crystal, symmetry, theory, result
In2Ir, "Fm-3m, No. 225", N12, conventional cell volume 253.4 Å³; number of formula units Z 4
Al3GaN4, "P-43m, No. 215", DFT (PBEsol), conventional cell volume 85.60 Å³; number of formula units Z 1
sulvanite copper niobium selenide, -, HSE06 hybrid DFT, conventional cell volume 189.2 Å³; number of formula units Z 1
Ag16HgCd7Si8S32, Cm, r²SCANh, conventional cell volume (128 atoms) 2848 Å³
U2FeP2, P63/mmc, DFT (PBE), conventional cell volume 181.3 Å³; number of atoms in the cell 10
Ag4CsKRb2Te4, "I4mm, No. 107", MACE-MPA-0 (machine-learned potential), conventional cell volume 826.4 Å³; number of formula units Z 2; volume per atom 34.43 Å³
BaGeOSeTe, "P212121, No. 19", HSE06+D3, conventional cell volume (20 atoms) 522.6 Å³
PbHfO3, C2/m, vdW-DF3-opt1, conventional cell volume 301.4 Å³; number of atoms in the cell 20